Calculated properties

Within DFT (r2SCAN), Ca2BiO4 (Fd-3m) is found to have a mean atomic volume of 15.6 Å^3/atom.
Ti4C3 (R3m) (in the Mo4C3 lattice) was studied in DFT (LDA), where its calculated band gap equals 0.00 eV.
Li2AgPbF8 (Cmmm) was studied in r2SCAN shifted to the HSE06 gap, where its n (E ∥ a, λ = 589 nm) equals 1.92, its refractive index along the b axis at 589 nm equals 1.54 and its refractive index nc at 589 nm equals 1.61.
Within r2SCAN+U, RbMnNpBr6 (P-31c) is found to have a ΔE_hull of 37 meV/atom and a calculated density of 4.11 g/cc.
Within r2SCAN + spin-orbit coupling, holes in Na2Zn2O3 (P21/c) is found to have a Seebeck coefficient at 900 K and a carrier concentration of 1e+18 cm⁻³ of 735 uV/K, a Seebeck coefficient at 900 K and a carrier concentration of 1e+19 cm⁻³ of 538 uV/K, a Seebeck coefficient at 900 K and a carrier concentration of 1e+20 cm⁻³ of 344 uV/K and a Seebeck coefficient at 900 K and a carrier concentration of 1e+21 cm⁻³ of 172 uV/K.
Within HSE06 + spin-orbit coupling, Zr2TiPd4As4 (Pm) is found to have a thermopower S (undoped, T = 300 K) of -2 uV/K, a thermopower S (undoped, T = 600 K) of -3 uV/K and a thermopower S (undoped, T = 900 K) of -2 uV/K.
Within r2SCAN+rVV10, Ca2LaCu2Ge2 (R-3m) is found to have a reflectivity (450 nm) of 41 %, a reflectivity (550 nm) of 43 %, a reflectivity (633 nm) of 42 % and a reflectivity (650 nm) of 44 %.
The (10-10) surface of ThAl3 (P63/mmc) was studied in DFT (PBEsol), where its specific surface energy equals 1.37 J m-2.
Within r2SCAN+rVV10, C8H14N4O4S2Zn (C2/c) is found to have an incompressibility of 16 GPa.
Within r2SCAN+rVV10, monoclinic Ta2Se3(10-1) on orthorhombic Bi2S3(100) (remark: this method failed a lab check: work of separation) is found to have a work of separation of 0.35 J m-2.
Within r2SCAN with HSE06 band edges, interstitial oxygen in AgMoO2(PO4) (P21/c) is found to have a (+2/+1) CTL above the VBM of 0.64 eV, a (+2/+1) CTL below the CBM of 2.71 eV, a (+1/0) CTL above the VBM of 0.95 eV, a donor ionization energy (+1/0) of 2.40 eV, a (0/−2) CTL above the VBM of 2.15 eV and a (0/−2) CTL below the CBM of 1.21 eV.
Zn2SeS (R3m) was studied in hybrid DFT (HSE06), where its calculated band gap equals 2.54 eV.
MnV2S4 (C2/m) was studied in DFT (r2SCAN), where its incompressibility equals 75 GPa.
Li2HfI6 (R-3) was studied in PET-OMat-S+D3(BJ) (machine-learned potential), where its minimum optical phonon frequency ω_min at the Γ point (imaginary modes negative) equals 55.58 cm⁻¹.
Within DFT (r2SCAN), Pb2Zn2S3Te (Amm2) (in the Pb2Cd2S3Te lattice) is found to have an electron effective mass m* of 0.56 m0.
Within DFT (r2SCAN), Zr substituting for Sr in Sr2Pt2Sn (P-1) (1 in 12) is found to have a density of states within about 0.4 eV of the Fermi energy of 0.507 states/eV per atom.
Within DFT (r2SCAN), NaUPd6 (P4/mmm) is found to have a magnetic moment per atom of 0.22 μ_B/atom.
ScTi2BiO6 (I4mm) was studied in v2-sregTM, where its density of states within about 0.2 eV of the Fermi energy equals 0.188 states/eV per atom, its spin polarization around the Fermi energy equals 78.57 % and its maximum spin magnetic moment on a single atom equals 0.741 μB.
CaAg2TiO4 (C2/c) was studied in hybrid DFT (HSE06), where its magnetic moment per atom equals 0.00 μ_B/atom.
TaMoCo6 (I4mm) was studied in DFT (r2SCAN), where its mean atomic volume equals 11.5 Å^3/atom.
a-Lu2O3 on Ge was studied in r2SCAN with hybrid band edges (remark: a learned potential made the glass; this method failed its lab check), where its conduction band step from Ge to Lu2O3 equals 2.589 eV and its valence band step from Lu2O3 to Ge equals 2.287 eV. Experiment gives the interface of Ge with Lu2O3 a conduction band offset of 2.1 eV (Lu2O3's edge is the higher, film, oxide grown by ALD, internal photoemission) and a valence band offset of 2.9 eV (Ge's edge is the higher, ALD film, XPS).
Within DFT (r2SCAN), Ti2CrRh (Fm-3m) is found to have a calculated density of 7.22 g/cc, a decomposition energy (negative if stable) of 89 meV/atom, an energy of cohesion of 4.98 eV per atom and an electronic density of states at the Fermi level N(EF) of 0.73 per eV per atom.
Pd15PtIn4 (P4/mmm) was studied in DFT (r2SCAN), where its lightness (L*) equals 84, its CIELAB a* (+ red, − green) equals -3, its b* coordinate in CIELAB colour space equals 2 and its chroma (C*ab) equals 4.
Within DFT (r2SCAN), Y2Au2Zn3 (C2/m) is found to have a width of the photon-energy range with hyperbolic dispersion of 0.00 eV and a mean imaginary part of the interband dielectric function from 800 to 2500 nm of 49.
Within r2SCAN shifted to the HSE06 gap, Li2TaO3 (Fddd) is found to have a n (E ∥ a, λ = 589 nm) of 2.23, a refractive index along the b axis at 589 nm of 2.75 and a refractive index nc at 589 nm of 2.97.
Within r2SCAN+rVV10, Tl2TcBr2Cl4 (I4/mmm) is found to have a ΔE_hull of 2 meV/atom, an energy of cohesion of 3.27 eV per atom, a calculated density of 5.53 g/cc and an E_form (SOC) of -1.051 eV per atom.
Pd2NbIn (P4/mmm) was studied in DFT (r2SCAN), where its real part of the dielectric constant at a wavelength of 633 nm equals -5.3 and its imaginary part of the relative permittivity at 633 nm equals 15.
Within G₀W₀@r2SCAN, BaTaO3 (Pm-3m) is found to have a G0W0 band narrowing at the Fermi level (r2SCAN starting point) of 8 %, an occupied bandwidth from G₀W₀ on top of r²SCAN of 1.12 eV and a Z(EF) from r2SCAN-based G0W0 of 0.654.
La4TeSeS2 (P2/m) was studied in r2SCAN+rVV10, where its lightness (L*) equals 54, its CIELAB a* (+ red, − green) equals 25, its b* coordinate in CIELAB colour space equals 13 and its chroma (C*ab) equals 28.
A gallium atom occupying a silicon lattice site in Sr3Pd7Si2 (C2/m) (1 of 6 replaced) was studied in DFT (r2SCAN), where its cell length a equals 9.893 Å, its lattice constant b equals 5.715 Å, its lattice parameter c equals 8.846 Å, its average of the 6 shortest interatomic distances from the doping site equals 2.494 Å and its change in average atomic volume equals 0.113 %.
Within DFT (r2SCAN), Hf2Pd3Cu2 (C2/m) is found to have a formation energy per atom of -0.56 eV per atom.
LaAg2GaGe (P4/nmm) was studied in DFT (r2SCAN), where its La 5d PDOS at EF (states/eV/La atom) equals 0.60, its La 4f PDOS at EF (states/eV/La atom) equals 0.094, its Ag 4d PDOS at EF (states/eV/Ag atom) equals 0.077, its Ga 4s PDOS at EF (states/eV/Ga atom) equals 0.048, its Ga 4p PDOS at EF (states/eV/Ga atom) equals 0.37 and its Ge 4s PDOS at EF (states/eV/Ge atom) equals 0.019.